Calculated properties

## B substituting for Ge or Si at the interface of Ge grown on Si<sub>0.25</sub>Ge<sub>0.75</sub>(001), 1.59×10¹⁴ per cm²
r2SCAN meta-GGA results
remark: the alloy is an ordered stand-in
interface segregation energy with respect to a bulk-like site in Si<sub>0.25</sub>Ge<sub>0.75</sub>: -0.08 eV
dopant segregation energy (interface minus Ge bulk): 0.02 eV
energy to move the impurity from the Si<sub>0.25</sub>Ge<sub>0.75</sub> interior to the germanium interior: -0.10 eV

## C in place of Ge at the interface of NiGe(001) on Ge(001), 1.03×10¹⁴ per cm²
r2SCAN meta-GGA results
remark: another sort of site lies lower; the contact is strongly strained; an idealized interface; this method failed its lab check
dopant segregation energy (interface minus Ge bulk): -0.69 eV
interface segregation energy with respect to a bulk-like site in NiGe: -1.15 eV
transfer energy from bulk Ge to bulk NiGe: 0.47 eV